Simulation summary

Calculations on Lu2Sn4O7 [P21] with r2SCAN with independent particles and HSE06's gap, at long wavelengths yield a static birefringence Δn (IPA) of 0.064 and an independent-particle refractive index in the long-wavelength limit of 2.33.